First-principles data

At the DFT-r2SCAN level, MgNiSb (Pnma) shows a minimum Ni–Sb interatomic distance of 2.55 Å and a minimum Mg–Ni interatomic distance of 2.63 Å.
According to DFT-r2SCAN, MnYSr$_{2}$S$_{5}$ (Cmc2$_{1}$, #36) (at a temperature of 600 K) has a median heat-carrier speed in the least thermally conductive direction of 1.9 km/s and a median lifetime of phonons carrying heat along the worst-conducting direction of 5.6 ps.
At the r²SCAN+rVV10 level, TmCsS$_{2}$ (R$\bar{3}$m, #166) (at a temperature of 600 K) shows a frequency at 50% cumulative lattice thermal conductivity of 48 cm^-1 and a frequency at 90% cumulative lattice thermal conductivity of 109 cm^-1.
At the DFT-r2SCAN level, PbInScCl$_{6}$ (P312, #149) (uniaxial strain ∥ [0001]: +0.5%) shows an atomic volume of 32 Å³/atom.
At the r²SCAN+rVV10 level, 72.8SnO$_{2}$·15.6Ga$_{2}$O$_{3}$·11.6ZnO glass (remark: a learned potential made the glass) shows a density of 6.20 g/cm^3.
According to r²SCAN+SOC, monoclinic Pt$_{3}$Si (remark: The undoped crystal's own electrons and holes change the coefficient by 10 μV/K or more up to 10²¹ per cm³ at 300 K, up to 10²¹ at 600 K and up to 10²¹ at 900 K, and the second set's often at heavier doping and lower temperature too. Those values hang on the overlap, and on giving electrons and holes the same relaxation time) has a S$_{undoped}$(300 K) with DOS scattering of -9 μV K⁻¹, a S$_{undoped}$(600 K) with DOS scattering of -10 μV K⁻¹ and a S$_{undoped}$(900 K) with DOS scattering of -11 μV K⁻¹.
According to DFT-PBEsol, MoRuCN (Amm2, #38) has a softest optical mode frequency at q = 0 (negative if unstable) of -56.74 cm^-1.
According to DFT-r2SCAN, WIn2AsO8 (Cmmm) (on the lattice of WIn2SbO8) has an average nearest-neighbor distance ⟨d$_{NN}$⟩ of 1.969 Å and an avg. NN distance at the As site (6 neighbors) of 1.998 Å.